DFT results

HSE06 run on RbNb3O7(O2) in C2/m finished: unit cell volume (Z = 4) = 780.0 Å³, volume per atom = 15.00 Å³
GFN1-xTB (tight binding) run on InAl2P3 in P3m1 finished: unit cell volume = 138.6 Å³, number of atoms in the cell = 6
PBE+D3 run on Sn₂Au in Fm-3m finished: unit cell volume (Z = 4) = 302.9 Å³, volume per atom = 25.24 Å³
PBE run on HfSi in Cmmm finished: unit cell volume (Z = 2) = 71.21 Å³, volume per atom = 17.80 Å³